First-principles data

* C12H16B2CaO6 in P-1: r2SCAN+rVV10 principal EFG component Vzz at the Ca site -1.76 ×10²¹ V/m², ηQ(Ca) 0.36, magnitude of the Ca quadrupole coupling constant 1.73 MHz, max. NQR freq. (Ca) 0.366 MHz
* barium hexafluorohafnate (BaHfF6) in Cmme: r²SCAN principal EFG component Vzz at the Ba site 9.55 ×10²¹ V/m², ηQ(Ba) 0.80, magnitude of the Ba quadrupole coupling constant 54.5 MHz, max. NQR freq. (Ba) 30.0 MHz, principal EFG component Vzz at the Hf site 20.5 ×10²¹ V/m², ηQ(Hf) 0.51
* Hf2PdZn6 in P-3m1: r²SCAN principal EFG component Vzz at the Hf site 13.9 ×10²¹ V/m², ηQ(Hf) 0.00, magnitude of the Hf quadrupole coupling constant 1132 MHz, max. NQR freq. (Hf) 242 MHz, principal EFG component Vzz at the Pd site 1.96 ×10²¹ V/m², ηQ(Pd) 0.00
* Cs6H2BrF3 in C2/m: r2SCAN+rVV10 principal EFG component Vzz at the H site 0.021 ×10²¹ V/m², ηQ(H) 0.56, magnitude of the H quadrupole coupling constant 0.0015 MHz, max. NQR freq. (H) 0.0013 MHz, principal EFG component Vzz at the Br site -1.07 ×10²¹ V/m², ηQ(Br) 0.67
* Pt3Se4 in Fd-3m: r²SCAN principal EFG component Vzz at the Se site 2.73 ×10²¹ V/m², ηQ(Se) 0.00
* PdPt3Cu2 in Fddd: r²SCAN principal EFG component Vzz at the Pd site 1.50 ×10²¹ V/m², magnitude of the Pd quadrupole coupling constant 24.0 MHz, max. NQR freq. (Pd) 6.54 MHz, principal EFG component Vzz at the Cu site -0.85 ×10²¹ V/m², ηQ(Cu) 0.89
* ScPtIn2 in Cmcm: r²SCAN principal EFG component Vzz at the Sc site 4.27 ×10²¹ V/m², ηQ(Sc) 0.80, magnitude of the Sc quadrupole coupling constant 22.7 MHz, max. NQR freq. (Sc) 4.54 MHz, principal EFG component Vzz at the In site 6.55 ×10²¹ V/m², ηQ(In) 0.01
* La4Zn2N in C2/m: r²SCAN principal EFG component Vzz at the Zn site 4.49 ×10²¹ V/m², ηQ(Zn) 0.86, magnitude of the Zn quadrupole coupling constant 13.2 MHz, max. NQR freq. (Zn) 3.59 MHz, principal EFG component Vzz at the N site -0.68 ×10²¹ V/m², ηQ(N) 0.55
* Ba2CuAgN in P21/m: r2SCAN+rVV10 principal EFG component Vzz at the N site 1.72 ×10²¹ V/m², ηQ(N) 0.57, magnitude of the N quadrupole coupling constant 0.848 MHz, max. NQR freq. (N) 0.758 MHz
* La2Rh2Ga in Immm: r²SCAN principal EFG component Vzz at the Ga site 8.15 ×10²¹ V/m², ηQ(Ga) 0.48, magnitude of the Ga quadrupole coupling constant 33.7 MHz, max. NQR freq. (Ga) 17.5 MHz
* Sr2SnGe2 in P4/mbm: r²SCAN principal EFG component Vzz at the Ge site -11.2 ×10²¹ V/m², ηQ(Ge) 0.55, magnitude of the Ge quadrupole coupling constant 53.3 MHz, max. NQR freq. (Ge) 8.66 MHz
* Na3Ba2EuBiSb2 in Amm2: r2SCAN+rVV10 principal EFG component Vzz at the Ba site 9.92 ×10²¹ V/m², ηQ(Ba) 0.11, magnitude of the Ba quadrupole coupling constant 56.6 MHz, max. NQR freq. (Ba) 28.4 MHz, principal EFG component Vzz at the Eu site 10.5 ×10²¹ V/m², ηQ(Eu) 0.08